NiInO3 (space group P21/c)
functional: r²SCAN+U
net magnetic moment: 1.0 μB per formula unit

sodium indium iridium sulfide Na2InIrS4 (space group P2/c)
functional: DFT (r2SCAN)
total magnetic moment per formula unit: 0.00 μB

intermetallic Mg2ZrIn3 (space group Cmmm)
functional: DFT (r2SCAN)
net moment per formula unit: 0.00 μB

VSnS3Se (space group Ima2)
functional: DFT (PBEsol)
remark: another spin order may be lower
total moment μ_tot: 0.88 μB per formula unit

Y2Bi4O9 (space group C222)
functional: DFT (r2SCAN)
total magnetic moment: 0.00 μB/formula unit

hafnium tin oxide Hf15SnO32 (space group Im-3m)
functional: DFT (r2SCAN)
net magnetic moment: 0.00 μB per formula unit

CdAl2S4 (space group Pnma)
functional: HSE06+D3
magnetic moment: 0.00 μB per formula unit

Ta29AsN50 (space group Cm)
functional: DFT (r2SCAN)
magnetic moment: 0.00 μB/formula unit

cobalt platinum germanide CoPt5Ge5 (space group P21/m)
functional: DFT (PBE)
net magnetic moment: 0.00 μB per formula unit

yttrium cobalt silicide YCo2Si2 (space group I4/mmm)
functional: DFT (r2SCAN)
total spin moment per formula unit: 0.00 μB

intermetallic MnFe5Al4 (space group P4/mmm)
functional: DFT (LDA)
remark: another spin order may be lower
net magnetic moment: 3.16 μB per formula unit

Rb2OTe (space group P321)
functional: DFT (r2SCAN)
magnetic moment: 0.00 μB/formula unit

zircon DyVO4
functional: hybrid DFT (HSE06)
remark: other calculations of this phase find no net moment
net moment per formula unit: 5.00 μB

HfCoPdIn (space group P-43m)
functional: DFT (LDA)
remark: doubtful; another spin order may be lower
magnetic moment: 0.63 μB/formula unit

Ca3La3Au4 (space group Amm2)
functional: DFT (r2SCAN)
magnetic moment: 0.00 μB per formula unit

VOCl (space group Pmmn)
functional: PBE+U
remark: in its own antiferromagnetic order
magnetic moment: 0.00 μB/formula unit

intermetallic V2MnIr3 (space group P4/mmm)
functional: WC
remark: another spin order may be lower
net moment: 2.63 μB/formula unit

silver ruthenium chloride Ag3RuCl7 (space group Cm)
functional: r²SCAN+rVV10
magnetic moment per formula unit: 2.00 μB

GeFe2O4 (space group Fd-3m)
functional: PW91
remark: other calculations of this phase find no net moment
total spin moment: 8.00 μB/formula unit

strontium scandium niobium oxide Sr2ScNbO6 (space group I4/m)
functional: DFT (r2SCAN)
magnetic moment: 0.00 μB per formula unit

intermetallic RhCo (space group Pm-3m)
functional: DFT (r2SCAN)
magnetic moment: 3.26 μB per formula unit

Ce2O2Se (space group P-3m1)
functional: HSE03
remark: other calculations of this phase find no net moment
magnetic moment: 2.0 μB/formula unit

intermetallic BaTa5Ni3 (space group P4/nmm)
functional: DFT (r2SCAN)
magnetic moment: 0.00 μB/formula unit

radium tin sulfide RaSnS3 (space group P63/mmc)
functional: r²SCAN+rVV10
net moment: 0.00 μB/formula unit